CaCo2SbN in Cmcm | r2SCAN + spin-orbit coupling | orbital moments (spins along c, Co): 0.069 μB | orbital moments (spins along b, Co): 0.044 μB
Zr2Fe2Ga in P4/mbm | r2SCAN + spin-orbit coupling | orbital moments (spins along c, Fe): 0.047 μB | orbital moments (spins along a, Fe): 0.050 μB
LaCoNiAs2 in I-4m2 | r2SCAN + spin-orbit coupling | orbital moments (spins along c, Co): 0.064 μB | orbital moments (spins along c, Ni): 0.027 μB | orbital moments (spins along a, Co): 0.065 μB | orbital moments (spins along a, Ni): 0.015 μB
Cu2NiSe2 in Ibam | r2SCAN + spin-orbit coupling | orbital moments (spins along b, Cu): 0.004 μB | orbital moments (spins along b, Ni): 0.053 μB | orbital moments (spins along c, Cu): 0.002 μB | orbital moments (spins along c, Ni): 0.039 μB
Nb2CoRh in P4/mmm | r2SCAN + spin-orbit coupling | orbital moments (spins along c, Co): 0.055 μB | orbital moments (spins along c, Rh): 0.016 μB | orbital moments (spins along a, Co): 0.058 μB | orbital moments (spins along a, Rh): 0.010 μB
WCrRhIr in Pmmm | r2SCAN + spin-orbit coupling | orbital moments (spins along c, Cr): -0.010 μB | orbital moments (spins along b, Cr): 0.005 μB
LaFe2Ga3 in Cmcm | r2SCAN + spin-orbit coupling | orbital moments (spins along c, Fe): 0.067 μB
Cs2TlMoCl6 in Fm-3m | r2SCAN + spin-orbit coupling | orbital moments (spins along [1 1 −1], Mo): -0.060 μB | orbital moments (spins along [1 −1 0], Mo): -0.060 μB
Sr4Y2Cu4Fe2O15 in Fmmm | r2SCAN + spin-orbit coupling | orbital moments (spins along a, Cu): 0.023 μB | orbital moments (spins along b, Cu): 0.022 μB
CuInCr4S8 in R3m | r2SCAN + spin-orbit coupling | orbital moments (spins along c, Cu): 0.015 μB | orbital moments (spins along a, Cu): 0.016 μB
Sc2CoPt in P4/mmm | r2SCAN + spin-orbit coupling | orbital moments (spins along c, Sc): -0.002 μB | orbital moments (spins along c, Co): 0.045 μB | orbital moments (spins along c, Pt): 0.005 μB | orbital moments (spins along a, Co): 0.046 μB | orbital moments (spins along a, Pt): 0.022 μB
RbPd(SO4)2 in P-1 | r2SCAN + spin-orbit coupling | orbital moments (spins along [0.22 0.42 1], Pd): 0.064 μB | orbital moments (spins along [1 −0.79 0.12], Pd): -0.001 μB
MnNiPd14 in P4/mmm | r2SCAN + spin-orbit coupling | orbital moments (spins along c, Ni): 0.102 μB | orbital moments (spins along a, Ni): 0.093 μB
VCrIrPt in Pmmm | r2SCAN + spin-orbit coupling | orbital moments (spins along c, Ir): -0.012 μB
CrIrPd2 in P4/mmm | r2SCAN + spin-orbit coupling | orbital moments (spins along c, Cr): 0.061 μB
In3V2F9 in R-3c | r2SCAN + spin-orbit coupling | orbital moments (spins along c, V): -0.026 μB | orbital moments (spins along a, V): -0.039 μB